Formula & Space group & Theory & Bulk resistivity times mean free path along the axis where the product is largest [×10⁻¹⁶ Ω m²] \\
\hline
BaNi3Si2 & P63/mmc & DFT (r2SCAN) & 74.9 \\